rutile titanium dioxide (P4$_2$/mnm), zinc in an interstitial position (Zn$_{\mathrm{i}}$) by DFT (r2SCAN) → volume that one added Zn atom takes up 15.6 Å³, change of the cell's net moment with one Zn atom added 0.00 μB